{"compound": "Zn2SnSeSCl4", "space_group": "Pcca", "method": "r2SCAN+rVV10", "shear modulus [GPa]": 12, "Young's modulus [GPa]": 30}
{"compound": "Hf3Zr3C2N4", "space_group": "P3m1", "system": "Ge substituting for C (next to 6 Zr), 1 in 6", "method": "DFT-PBEsol", "density of states within about 0.4 eV of the Fermi level [states/eV per atom]": 0.284}